Calculations on the sodium dysprosium yttrium sulfide Na₂DyYS₄ (P2/m, #10) with DFT (r2SCAN) yield an electron density of states mass of 1.3 m_e, an effective density of conduction states at 300 K of 3.6e+19 per cm³, a distance to the next conduction band of 0.01 eV, a hole mass of 1.1 m_e, a hole density of states mass of 2.1 m_e and an effective density of valence states at 300 K of 7.9e+19 per cm³.
With DFT (r2SCAN), we obtain for intermetallic PtAl (C2/m, #12) a states at the Fermi level per eV per atom of its element (Pt 5d) of 0.11 and a states at the Fermi level per eV per atom of its element (Al 3p) of 0.15.